## Mg3ZnS4 (space group R-3m, #166), using the Mg3ZnSe4 cell parameters
HISS+SOC results
calculated minimum direct band gap: 3.341 eV

## ScInS2 (space group R3m, #160), pressurized to 3 GPa
HSE06 results
calculated minimum direct band gap: 2.005 eV

## Ge3Se4O2 (space group P1), +2.4% biaxial strain in the (010) plane
DD-r²SCANH results
calculated minimum direct band gap: 2.620 eV

## LaCuSnS3 (space group P21/m, #11), under biaxial strain of +2% in the (001) plane
PBEsol results
calculated minimum direct band gap: 1.562 eV

## akimotoite (magnesium metasilicate), ε_[0001] = +1.5%, uniaxial
r2SCAN results
calculated minimum direct band gap: 7.148 eV
experiment: unstrained MgSiO3 (enstatite, Pbca): band gap 8.8 eV (300 K, normal-incidence specular reflectance)

## (010)-oriented Zn5SeTe4 surface (space group Cm, #8), 4.2 Å thick film
r2SCAN results
calculated minimum direct band gap: 2.880 eV

## NaLiPb2Cl6 (space group R3, #146)
HSE06 results
calculated minimum direct band gap: 5.039 eV
hole conductivity effective mass (directional harmonic mean): 1.549 m₀

## AgHg2GaTe4 (space group I-42m, #121), under biaxial strain of +2.4% in the (001) plane
HSEsol results
calculated minimum direct band gap: 0.488 eV
elastic strain energy: 5.261 meV atom⁻¹
half-trace of the in-plane stress tensor (compression negative): 1.089 GPa

## K2PtCl6-type rubidium hexachlorotitanate(IV)
HISS results
calculated minimum direct band gap: 4.127 eV

## CaMg2Sb2 (space group P-3m1), +0.5% uniaxial strain along [11-20]
HSE06 results
calculated minimum direct band gap: 2.014 eV

## PbH3BCl5NSi (space group P21/m, #11)
B3LYP results
calculated minimum direct band gap: 6.275 eV

## C24H15F6O8NS8 (space group P-1, #2)
HSE06+D3 results
calculated minimum direct band gap: 0.798 eV

## BaSr3O8 (space group Pmm2, #25), shear strain of +2.25% between the [001] and [100] directions
HSE06 results
calculated minimum direct band gap: 4.585 eV
median ħω of optical transitions: 11.48 eV

## Sb4Te4SeS (space group P2/m)
HSE06 results
calculated minimum direct band gap: 0.395 eV

## Al4PAs3 (space group Amm2, #38)
GW (G₀W₀@PBE) results
calculated minimum direct band gap: 2.025 eV

## SrMg2Te3 (space group P-3m1, #164)
MS2 results
calculated minimum direct band gap: 2.048 eV

## MgCd4S3Te2 (space group R3m, #160), ε_[0001] = -3%, uniaxial
HSE06 results
calculated minimum direct band gap: 1.190 eV
elastic strain energy: 5.287 meV atom⁻¹
uniaxial tensile stress (negative in compression): -1.829 GPa

## Rb5CuBiP (space group R3m, #160)
PBEsol results
calculated minimum direct band gap: 0.644 eV

## Mg2STe (space group Pmn21, #31), pressurized to 1.5 GPa
HSE06 results
calculated minimum direct band gap: 2.891 eV

## Mg2ZnHgSe4 (space group Cm, #8)
r2SCAN results
calculated minimum direct band gap: 1.505 eV

## RbLiTeO4 (space group I-4)
EV93 results
calculated minimum direct band gap: 3.480 eV

## SnGe5Se5Te (space group P3m1)
optB88-vdW results
calculated minimum direct band gap: 0.504 eV

## SiTe (space group C2)
r²SCAN+D4 results
calculated minimum direct band gap: 0.745 eV

## MgPb2I6 (space group C2/m, #12)
HSE06 results
calculated minimum direct band gap: 3.486 eV

## CsLaS2O8 (space group P-3m1, #164)
BEEF-vdW results
calculated minimum direct band gap: 4.153 eV

## HfSi2GeO8 (space group Cmm2)
HSE06 results
calculated minimum direct band gap: 4.647 eV

## Ga6NP5 (space group P3m1), +1% biaxial strain in the (0001) plane
r2SCAN results
remark: doubtful: the gap is so narrow that the bands may be crossed or inverted
calculated minimum direct band gap: 0.021 eV

## HfZr2SiO8 (space group I-42m), at 15 GPa
rVV10 results
calculated minimum direct band gap: 4.616 eV

## Li2O (space group P42/mnm), +1.5% uniaxial strain along [100]
HSE06 results
calculated minimum direct band gap: 5.195 eV

## Sc3InN4 (space group Pm-3m, #221), ε_[111] = -1%, uniaxial
mTASK results
calculated minimum direct band gap: 1.679 eV

## magnesite (MgCO3) (space group R-3c)
ωB97X results
calculated minimum direct band gap: 13.06 eV

## SrGeAs2O8 (space group C2/m, #12), using the BaGeAs2O8 cell parameters
HSE06 results
calculated minimum direct band gap: 4.933 eV